Ti8RhCu3 in P4/mmm
functional: DFT-r2SCAN
shear modulus G: 65.8 GPa
E: 171 GPa
Poisson ratio: 0.30
mass per unit volume: 6.13 g/cm^3
bulk modulus of elasticity: 142 GPa
universal anisotropy index A^U: 0.74

trigonal Ge3SSe5 in P3m1, #156
functional: r²SCAN+rVV10
density of states within about 0.2 eV of the Fermi energy: 0.128 states/eV per atom
G_VRH: 21.36 GPa
Hill Young's modulus EH: 53.88 GPa
elastic stiffness coefficient c11: 131.0 GPa
elastic stiffness coefficient c12: 44.54 GPa
elastic stiffness coefficient c13: 12.48 GPa

monoclinic C6H6OS4 in Cc, #9
functional: r²SCAN+rVV10
energy above the hull (EAH): 189 meV per atom
cohesive energy Ec: 4.51 eV per atom
mass per unit volume: 1.73 g/cm^3

orthorhombic Ru2Cr (0 1 0) in Pnma, #62, t_film = 6.0 Å
functional: DFT-PBEsol
electron work function: 4.88 eV

BaMg2Au2 in I4/mmm
functional: PBEsol+U+SOC
density of states within about 0.2 eV of the Fermi energy: 0.480 states/eV per atom

hexagonal Ni5Cr in P-62m, #189
functional: DFT (LDA)
calculated band gap: 0.00 eV

tetragonal GaMg4Sc5 in P4/mmm, #123
functional: DFT-r2SCAN
saturation magnetization: 0.015 T
spin polarization at the Fermi level: 0.0 %

tetragonal Co3ZrV2 in P4/mmm, #123
functional: MACE-MPA-0 (machine-learned potential)
elastic stiffness coefficient c44: 45.60 GPa
isotropic Poisson ratio (VRH): 0.406

orthorhombic PbHgCd4O10B2 in Pnma, #62
functional: DFT-HSE06
calculated band gap: 1.79 eV

rhombohedral In2Mg3S6 in R3, #146
functional: r²SCAN+rVV10 and r²SCAN
frequency ω of the strongest infrared-active mode: 313 1/cm
maximum IR mode intensity: 782 km/mol
IR intensity summed over all modes: 3797 km/mol
highest polar LO phonon frequency: 429 1/cm

tetragonal Sr5Ge2P in I4/mcm, #140
functional: DFT-r2SCAN
EFG Vzz (Ge): 12.9 ×10²¹ V/m²
EFG asymmetry parameter η at the Ge site: 0.30
unsigned quadrupole coupling constant (QCC) of Ge: 61.2 MHz
highest nuclear quadrupole resonance frequency of germanium: 10.1 MHz
EFG Vzz (P): 1.18 ×10²¹ V/m²
EFG asymmetry parameter η at the P site: 0.00

triclinic FeMo2O10 in P-1, #2
functional: r²SCAN+rVV10
mean Bader charge on iron atoms: 1.89 e
mean Bader charge on molybdenum atoms: 2.81 e
mean Bader charge on oxygen atoms: -0.75 e

Cu3Au-type VIr3(110) on a triclinic In4Sn3O12(100) substrate
functional: r²SCAN+rVV10
shortest interfacial contact distance: 1.73 Å
interface dipole Δ: -0.43 eV

monoclinic Ho5SiSe5 (1 0 1) in C2/m, #12
functional: DFT-r2SCAN
γ_surf: 0.66 J/m²

tetragonal Rb3SiF7 in P4/mbm, #127
functional: DFT-r2SCAN
highest polar LO phonon frequency: 783 1/cm

monoclinic W2AgErO8 in C2/m, #12
functional: DFT-HSE06
remark: 4f levels left out
calculated band gap: 4.50 eV